Computed values

crystal & space group & functional & conventional cell volume [Å³] & number of atoms in the cell \\
\hline
ZrCuIn & F-43m & SCAN & 234.8 & 12 \\
monoclinic ZrCu2Na2Te4 & #12 & SevenNet-0 (machine-learned potential) & 471.4 & 18 \\